Q: What does r2SCAN+rVV10 give for a (041)-oriented surface of ZnTbRbTe₃ (Cmcm)?
A: The γ_surf is 0.40 J/m².

Q: What does DFT (r2SCAN) give for a (10-12)-oriented surface of Fe₈TaHf₃ (P3m1)?
A: The γ_surf is 2.77 J/m².

Task: estimate the DFT (PBEsol) result for the (110) surface of wurtzite-derived Mg2SbN3 (Cmc21) (5.1 Å film).
Answer: γ_surf 1.70 J/m²

Task: estimate the DFT (r2SCAN) result for a (111)-oriented surface of Fe₃Ge (Fm-3m).
Answer: γ_surf 1.91 J/m²

Q: What does hybrid DFT (HSE06) give for a (010)-oriented surface of In₅PAs₄ (Imm2) (10.7 Å slab)?
A: The γ_surf is 0.55 J/m².

Task: estimate the r2SCAN+rVV10 result for a (01-18)-oriented surface of ZnCdTeSe (R3m).
Answer: γ_surf 0.46 J/m²

Task: estimate the DFT (r2SCAN) result for a (10-12)-oriented surface of CoReTb (P3m1).
Answer: γ_surf 1.89 J/m²

Task: estimate the DFT (r2SCAN) result for a (110)-oriented surface of Na₂NbO₆As (C2/c) (terminated by 2 O over Na).
Answer: γ_surf 0.59 J/m²

Q: What does r2SCAN+rVV10 give for a (102)-oriented surface of chalcopyrite ZGP?
A: The γ_surf is 1.08 J/m².

Task: estimate the DFT (r2SCAN) result for a (11-20)-oriented surface of HgNaSb (P6₃mc).
Answer: γ_surf 0.39 J/m²

Q: What does r2SCAN+rVV10 give for a (0001)-oriented surface of pilsenite (Bi₄Te₃) (R-3m)?
A: The γ_surf is 0.22 J/m².

Q: What does DFT (r2SCAN) give for a (103)-oriented surface of In₂Ca₄N (I4₁/amd)?
A: The γ_surf is 0.90 J/m².